Sr (hcp, P63/mmc, 2 atoms per cell, 688 K, phase possibly stabilised by impurities, X-ray diffraction) | measured | cell volume V 114.5 Å³, or 57.24 Å³ per atom